Calculated properties

Ba2Cu5Ga4 (No. 69); r²SCAN; states at the Fermi level per eV per atom of its element (Ba 5d): 0.57; states at the Fermi level per eV per atom of its element (Cu 3d): 0.094; states at the Fermi level per eV per atom of its element (Ga 4s): 0.050; states at the Fermi level per eV per atom of its element (Ga 4p): 0.53
Mg3Au5 (No. 123); r²SCAN; states at the Fermi level per eV per atom of its element (Au 5d): 0.048
La2In3Al2 (No. 12); r²SCAN; states at the Fermi level per eV per atom of its element (La 5d): 0.58; states at the Fermi level per eV per atom of its element (La 4f): 0.078; states at the Fermi level per eV per atom of its element (In 5s): 0.054; states at the Fermi level per eV per atom of its element (In 5p): 0.19; states at the Fermi level per eV per atom of its element (Al 3p): 0.18
YNi2As2 (No. 139); r²SCAN; states at the Fermi level per eV per atom of its element (Y 4d): 0.34; states at the Fermi level per eV per atom of its element (Ni 3d): 0.39; states at the Fermi level per eV per atom of its element (As 4s): 0.023; states at the Fermi level per eV per atom of its element (As 4p): 0.19
Hf2Co2Pt (P4/mbm); r²SCAN; states at the Fermi level per eV per atom of its element (Hf 5d): 0.71; states at the Fermi level per eV per atom of its element (Co 3d): 0.48; states at the Fermi level per eV per atom of its element (Pt 5d): 0.17
CaAg2 (No. 74); r²SCAN; states at the Fermi level per eV per atom of its element (Ca 3d): 0.36; states at the Fermi level per eV per atom of its element (Ag 4d): 0.026
ordered TiGe0.5Si0.5 (No. 11); r²SCAN; states at the Fermi level per eV per atom of its element (Ti 3d): 0.42; states at the Fermi level per eV per atom of its element (Ge 4s): 0.003; states at the Fermi level per eV per atom of its element (Ge 4p): 0.044; states at the Fermi level per eV per atom of its element (Si 3p): 0.039
ZrV4B2 (No. 65); r²SCAN; states at the Fermi level per eV per atom of its element (Zr 4d): 0.26; states at the Fermi level per eV per atom of its element (V 3d): 0.73; states at the Fermi level per eV per atom of its element (B 2p): 0.078
ScIr2 (No. 194); r²SCAN; states at the Fermi level per eV per atom of its element (Sc 3d): 0.32; states at the Fermi level per eV per atom of its element (Ir 5d): 0.26
CaTaRh (No. 129); r²SCAN; states at the Fermi level per eV per atom of its element (Ca 3d): 0.33; states at the Fermi level per eV per atom of its element (Ta 5d): 0.70; states at the Fermi level per eV per atom of its element (Rh 4d): 0.21
Ni8GeAs2 (No. 12); r²SCAN; states at the Fermi level per eV per atom of its element (Ni 3d): 0.60; states at the Fermi level per eV per atom of its element (Ge 4s): 0.053; states at the Fermi level per eV per atom of its element (Ge 4p): 0.24; states at the Fermi level per eV per atom of its element (As 4s): 0.037; states at the Fermi level per eV per atom of its element (As 4p): 0.32
NiRh12Ir3 (P4/mmm); r²SCAN; states at the Fermi level per eV per atom of its element (Ni 3d): 1.17; states at the Fermi level per eV per atom of its element (Rh 4d): 1.05; states at the Fermi level per eV per atom of its element (Ir 5d): 1.04
Ca2Rh4SnSb3 (No. 115); r²SCAN; states at the Fermi level per eV per atom of its element (Ca 3d): 0.34; states at the Fermi level per eV per atom of its element (Rh 4d): 0.56; states at the Fermi level per eV per atom of its element (Sn 5s): 0.039; states at the Fermi level per eV per atom of its element (Sn 5p): 0.33; states at the Fermi level per eV per atom of its element (Sb 5s): 0.026; states at the Fermi level per eV per atom of its element (Sb 5p): 0.39
V2RuIr (No. 11); r²SCAN; states at the Fermi level per eV per atom of its element (V 3d): 0.77; states at the Fermi level per eV per atom of its element (Ru 4d): 0.30; states at the Fermi level per eV per atom of its element (Ir 5d): 0.25
LaCu2Sb2O4S2 (I4/mmm); r2SCAN+rVV10; states at the Fermi level per eV per atom of its element (La 5d): 0.016; states at the Fermi level per eV per atom of its element (La 4f): 0.004; states at the Fermi level per eV per atom of its element (Cu 3d): 0.57; states at the Fermi level per eV per atom of its element (Sb 5s): 0.041; states at the Fermi level per eV per atom of its element (Sb 5p): 0.056; states at the Fermi level per eV per atom of its element (O 2p): 0.019
Cu8Au2Si (No. 12); r²SCAN; states at the Fermi level per eV per atom of its element (Cu 3d): 0.11; states at the Fermi level per eV per atom of its element (Au 5d): 0.087; states at the Fermi level per eV per atom of its element (Si 3p): 0.55
HfTaNiP (No. 11); r²SCAN; states at the Fermi level per eV per atom of its element (Hf 5d): 0.71; states at the Fermi level per eV per atom of its element (Ta 5d): 0.93; states at the Fermi level per eV per atom of its element (Ni 3d): 0.60; states at the Fermi level per eV per atom of its element (P 3p): 0.087
Sr8Pd2Au (No. 12); r²SCAN; states at the Fermi level per eV per atom of its element (Sr 4d): 0.63; states at the Fermi level per eV per atom of its element (Pd 4d): 0.061; states at the Fermi level per eV per atom of its element (Au 5d): 0.021
TaFe3B2 (No. 191); r²SCAN; states at the Fermi level per eV per atom of its element (Ta 5d): 0.45; states at the Fermi level per eV per atom of its element (Fe 3d): 0.60; states at the Fermi level per eV per atom of its element (B 2p): 0.15
ScNiAl5 (No. 123); r²SCAN; states at the Fermi level per eV per atom of its element (Sc 3d): 0.50; states at the Fermi level per eV per atom of its element (Ni 3d): 0.27; states at the Fermi level per eV per atom of its element (Al 3p): 0.19
Bi3Sb (No. 160); r2SCAN+rVV10; states at the Fermi level per eV per atom of its element (Bi 6s): 0.008; states at the Fermi level per eV per atom of its element (Bi 6p): 0.048; states at the Fermi level per eV per atom of its element (Sb 5s): 0.009; states at the Fermi level per eV per atom of its element (Sb 5p): 0.060
SrPt2Bi4 (No. 136); r2SCAN+rVV10; states at the Fermi level per eV per atom of its element (Sr 4d): 0.31; states at the Fermi level per eV per atom of its element (Pt 5d): 0.28; states at the Fermi level per eV per atom of its element (Bi 6s): 0.065; states at the Fermi level per eV per atom of its element (Bi 6p): 0.47
HfMoAl (No. 74); r²SCAN; states at the Fermi level per eV per atom of its element (Hf 5d): 0.97; states at the Fermi level per eV per atom of its element (Mo 4d): 0.81; states at the Fermi level per eV per atom of its element (Al 3p): 0.15
Y5PtIn2 (No. 55); r²SCAN; states at the Fermi level per eV per atom of its element (Y 4d): 0.84; states at the Fermi level per eV per atom of its element (Pt 5d): 0.14; states at the Fermi level per eV per atom of its element (In 5s): 0.018; states at the Fermi level per eV per atom of its element (In 5p): 0.50
Pt3Cu2Au (No. 164); r²SCAN; states at the Fermi level per eV per atom of its element (Pt 5d): 0.57; states at the Fermi level per eV per atom of its element (Cu 3d): 0.15; states at the Fermi level per eV per atom of its element (Au 5d): 0.074
FeRh5Ir2 (No. 139); r²SCAN; states at the Fermi level per eV per atom of its element (Fe 3d): 0.55; states at the Fermi level per eV per atom of its element (Rh 4d): 0.82; states at the Fermi level per eV per atom of its element (Ir 5d): 1.07
Ni3Sn (Fm-3m); r²SCAN; states at the Fermi level per eV per atom of its element (Ni 3d): 0.69; states at the Fermi level per eV per atom of its element (Sn 5s): 0.041; states at the Fermi level per eV per atom of its element (Sn 5p): 0.31
VCrAlC (P63mc); r²SCAN; states at the Fermi level per eV per atom of its element (V 3d): 0.87; states at the Fermi level per eV per atom of its element (Cr 3d): 0.92; states at the Fermi level per eV per atom of its element (Al 3p): 0.097; states at the Fermi level per eV per atom of its element (C 2p): 0.064
Ag3Sn (P-6m2); r²SCAN; states at the Fermi level per eV per atom of its element (Ag 4d): 0.045; states at the Fermi level per eV per atom of its element (Sn 5s): 0.11; states at the Fermi level per eV per atom of its element (Sn 5p): 0.47
LaPd4In6 (No. 187); r²SCAN; states at the Fermi level per eV per atom of its element (La 5d): 0.73; states at the Fermi level per eV per atom of its element (La 4f): 0.098; states at the Fermi level per eV per atom of its element (Pd 4d): 0.20; states at the Fermi level per eV per atom of its element (In 5s): 0.061; states at the Fermi level per eV per atom of its element (In 5p): 0.30
Ni3Pd2In8 (No. 65); r²SCAN; states at the Fermi level per eV per atom of its element (Ni 3d): 0.59; states at the Fermi level per eV per atom of its element (Pd 4d): 0.18; states at the Fermi level per eV per atom of its element (In 5s): 0.075; states at the Fermi level per eV per atom of its element (In 5p): 0.32
Sc4RuSb (No. 11); r²SCAN; states at the Fermi level per eV per atom of its element (Sc 3d): 0.64; states at the Fermi level per eV per atom of its element (Ru 4d): 0.24; states at the Fermi level per eV per atom of its element (Sb 5s): 0.012; states at the Fermi level per eV per atom of its element (Sb 5p): 0.074